compound; space group; method; heat of formation [eV/atom]
Mn4Al; P213; DFT (r2SCAN); -0.1
trigonal B18 Cl24 Lu8 O27; P3, No. 143; r2SCAN+rVV10; -2.6
rhombohedral Bi1 In1 Te3; R3m, No. 160; r2SCAN+rVV10; -0.3
rhombohedral Ba4 O12 Sn1 Ti3; R3m, No. 160; r2SCAN+rVV10; -3.3